Calculations on Ti3Co2Pt (space group P4/mmm) with DFT-r2SCAN yield an unscreened plasma frequency of 4.02 eV, a root mean square (RMS) electron velocity on the Fermi surface of 3.12 ×10⁵ m/s, a product of resistivity and mean free path of 10.5 ×10⁻¹⁶ Ω m², a lowest Drude plasma frequency of 2.73 eV, an ωp,max of 4.53 eV and a product of resistivity and electron mean free path along the most favourable axis of 8.42 ×10⁻¹⁶ Ω m².

Calculations on a (111)-oriented surface of CoFeTe2 (space group Pc, monoclinic) with DFT-r2SCAN (remark: may be polar) yield a surface formation energy of 0.37 J m-2.

With DFT-r2SCAN, we obtain for P2YZr (space group R-3m, rhombohedral) an Y 4d partial density of states at the Fermi level per eV per Y atom of 0.34, a Zr 4d partial density of states at the Fermi level per eV per Zr atom of 0.88 and a P 3p partial density of states at the Fermi level per eV per P atom of 0.12.

Calculations on La4Te3 (space group I-43d, cubic) with r2SCAN+rVV10 yield an electric field gradient Vzz at La of -2.49 ×10²¹ V/m², an EFG asymmetry parameter η at the La site of 0.00, a magnitude of CQ(La) of 12.4 MHz, a highest La NQR frequency of 2.66 MHz, an electric field gradient Vzz at Te of 7.01 ×10²¹ V/m² and an EFG asymmetry parameter η at the Te site of 0.00.

With r2SCAN+rVV10, we obtain for Cs6BaBr8 (space group R-3) a conduction-band effective mass parallel to the ab plane of 0.42 mₑ and an electron effective mass along [001] of 0.41 mₑ.

With r2SCAN+rVV10, we obtain for BiP (space group C2/m, monoclinic) an unscreened plasma frequency of 5.73 eV, a root mean square (RMS) electron velocity on the Fermi surface of 13.3 ×10⁵ m/s, a product of resistivity and mean free path of 20.5 ×10⁻¹⁶ Ω m², a lowest Drude plasma frequency of 1.28 eV, an ωp,max of 7.69 eV and a product of resistivity and electron mean free path along the most favourable axis of 11.6 ×10⁻¹⁶ Ω m².

Calculations on InNbRuSc (space group P4mm, tetragonal) (+1.6% strain applied along the [100] axis) with DFT-r2SCAN yield an atomic volume of 18.8 Å³ per atom.

With DFT-r2SCAN, we obtain for Al2AuPd8 (space group C2/m, monoclinic) a reflectance at a wavelength of 450 nm of 55 %, a reflectance at a wavelength of 550 nm of 60 %, a reflectance at a wavelength of 633 nm of 64 % and a reflectance at a wavelength of 650 nm of 64 %.